SevenNet-l3i5 (machine-learned potential) gives C3Si5 (Pm, #6) a volume of the conventional unit cell of 104.5 Å³ and a number of atoms in the cell of 8.

DFT (r2SCAN) predicts that Sr3Ag9S8 (P-3m1, #164) has a cell volume of 434.6 Å³ and a number of formula units Z of 1.